First-principles data

tetragonal Ga2Nb6C [P4/mmm, no. 123] by r2SCAN meta-GGA => unit-cell volume (9 atoms) 145.6 Å³, volume per atom 16.18 Å³
monoclinic BiLu2O3Cl3 [P21/m, no. 11] by PBE0 => unit cell volume (18 atoms) 366.5 Å³, volume per atom 20.36 Å³
cubic Al2PdLi [Fm-3m, no. 225] by r2SCAN meta-GGA => cell volume V 223.9 Å³, number of atoms in the cell 16, volume per atom 14.00 Å³
antifluorite Na2Se by DFT (PBEsol) => unit cell volume (12 atoms) 310.2 Å³
HfTiNb2Si4 [Pmmm] by HSE06 hybrid DFT => cell volume V (8 atoms) 126.2 Å³
CaF2-type Ga2Pt by r2SCAN meta-GGA => volume of the unit cell 208.7 Å³, number of atoms in the cell 12, volume per atom 17.39 Å³
GdZn [Pm-3m] by DFT (PBEsol) => cell volume V 44.25 Å³, number of formula units Z 1, volume per atom 22.12 Å³
trigonal Mn5Sr5O14 [P-3m1, no. 164] by PBE+U => volume of the conventional unit cell (Z = 1) 324.0 Å³
tetragonal WZr2Ge2 [P4/mbm, no. 127] by r2SCAN meta-GGA => unit cell volume 177.7 Å³, number of formula units Z 2
cubic MnPbO3 [Fd-3m, no. 227] by r2SCAN+U => conventional cell volume 991.2 Å³, number of formula units Z 16, volume per atom 12.39 Å³
rock-salt GeSe by DFT-LDA => unit cell volume (8 atoms) 168.3 Å³
SrCaNBr [R-3m] by r2SCAN meta-GGA => cell volume (hexagonal axes, 24 atoms) 536.9 Å³